Simulation summary

| compound | space group | method | calculated min. direct gap (G0W0, incl. SOC) [eV] | calculated minimum direct gap minus fundamental gap from G0W0 with spin-orbit coupling [eV] |
|---|---|---|---|---|
| Ca2 H2 O1 | P-3m1 | G0W0@r2SCAN | 6.34 | 1.94 |
| thallium trifluoride (TlF3) | R-3c | G0W0@r2SCAN (with r2SCAN's spin-orbit coupling added) | 4.47 | 0.00 |